We ran GGA-PBEsol on BiUTe [P4/nmm] (+3% isotropic strain within the (001) plane) and found that its strain perpendicular to the (001) plane is -1.413 %. When tetragonal SiS2 [I-42d] (+1.6% biaxial strain in the (001) plane) is calculated with r²SCAN, the strain perpendicular to the (001) plane is -1.671 %. When SbNTe [P21/c] (+1% isotropic strain within the (001) plane) is calculated with rVV10 (remark: doubtful: the cells may differ in a second way, such as a distortion that only some of them made, so their differences needn't come from the stated change), the strain perpendicular to the (001) plane is -0.764 %.